Calculations on Si–B–Ti–O glass (20.5 at.% Si, 8 at.% B, 6.2 at.% Ti and 65.3 at.% O) with r2SCAN+rVV10 (remark: a learned potential made the glass) yield a vibrational entropy at 300 K of 1.79 k_B per atom and a zero-point vibrational energy (ZPVE) of 105 meV per atom.